Computed values

compound  space group  method  result
Mn4ScN5  Immm  PBEsol  cell volume V (Z = 2) 179.8 Å³
TiVO4  P-421m  MACE-MPA-0 (machine-learned potential)  unit cell volume (12 atoms) 126.5 Å³
Re2S2SeTe  P3m1  PBE+D3(BJ)  unit cell volume 112.9 Å³; number of formula units Z 1
InTe  #160  PBE+D4  unit cell volume (hexagonal axes, Z = 6) 426.5 Å³